Ga4SnO7 in Pmn21, Sn on Ga's site, site 4b at 0.24 0.68 0.02, in the growth that favours it most; r2SCAN with HSE06 band edges; defect formation energy at the valence band maximum (q = 0) 1.64 eV; defect formation energy at the valence band maximum (q = -1) 4.01 eV
Be2MgTe3 in Cc, #9, nickel on the magnesium site, Δμ at the growth limit of lowest defect ΔH_f; r2SCAN+rVV10 with HSE06 band edges; defect formation energy at the valence band maximum (q = +2) 0.85 eV; defect formation energy at the valence band maximum (q = 0) 0.60 eV; defect formation energy at the valence band maximum (q = -1) 2.07 eV; defect formation energy at the valence band maximum (q = -2) 4.95 eV
BaTe3 in P-421m, O on Te's site, site 4e at 0.2 0.7 0.5, in the growth that favours it most; r2SCAN+rVV10 with HSE06 band edges (remark: further charges may be stable); defect formation energy at the valence band maximum (q = +2) 1.10 eV; defect formation energy at the valence band maximum (q = 0) 1.45 eV; defect formation energy at the valence band maximum (q = -1) 2.69 eV; defect formation energy at the valence band maximum (q = -2) 3.66 eV
Ga2Ca3N4 in C2/c, #15, oxygen on the nitrogen site, 8f site at (0.16, 0.08, 0.57), most favorable growth conditions for the defect; r2SCAN with HSE06 band edges; defect formation energy at the valence band maximum (q = +1) -0.32 eV
MgInAlTe4 in I-4, N on Te's site, in the growth that favours it most; r2SCAN+rVV10 with HSE06 band edges (remark: further charges may be stable); defect formation energy at the valence band maximum (q = 0) 3.96 eV; defect formation energy at the valence band maximum (q = -1) 4.37 eV
PtCdGeO5 in C2/c, #15, hydrogen interstitial, in equilibrium with the competing phases the host would decompose into; r2SCAN with HSE06 band edges; defect formation energy at the valence band maximum (q = +1) -0.07 eV; defect formation energy at the valence band maximum (q = 0) 1.61 eV; defect formation energy at the valence band maximum (q = -1) 3.29 eV
ScCuSrSe3 in P21/m, #11, nitrogen on the selenium site, 2e (0.55, 0.25, 0.84), under optimal growth conditions for forming this defect; r2SCAN with HSE06 band edges (remark: further charges may be stable); defect formation energy at the valence band maximum (q = -1) 2.71 eV
15R-ZnS in R3m, F on S's site, site 3a at 0 0 0.58, in the growth that favours it most; r2SCAN with HSE06 band edges; defect formation energy at the valence band maximum (q = +1) -0.68 eV; defect formation energy at the valence band maximum (q = -1) 4.38 eV
AgBaSF in P4/nmm, #129, chlorine on the sulfur site, Δμ at the growth limit of lowest defect ΔH_f; r2SCAN with HSE06 band edges (remark: further charges may be stable); defect formation energy at the valence band maximum (q = +1) -0.05 eV; defect formation energy at the valence band maximum (q = -1) 4.08 eV
BaMo4O16P2 in I-42m, #121, nitrogen on the oxygen site, Wyckoff position 8i (0.13, 0.13, 0.59), at the chemical potential limit that most favours the defect; r2SCAN with HSE06 band edges; defect formation energy at the valence band maximum (q = +1) 1.28 eV; defect formation energy at the valence band maximum (q = 0) 1.95 eV; defect formation energy at the valence band maximum (q = -1) 3.93 eV
alpha-GeTe in R3m, N on Te's site, in the growth that favours it most; r2SCAN+rVV10 with HSE06 band edges; defect formation energy at the valence band maximum (q = 0) 2.38 eV; defect formation energy at the valence band maximum (q = -1) 2.38 eV
strontium gallium tantalate (Sr2GaTaO6) in I4/m, #87, titanium on the tantalum site, Δμ at the growth limit of lowest defect ΔH_f; r2SCAN with HSE06 band edges; defect formation energy at the valence band maximum (q = 0) 1.30 eV; defect formation energy at the valence band maximum (q = -1) 2.19 eV; defect formation energy at the valence band maximum (q = -2) 7.23 eV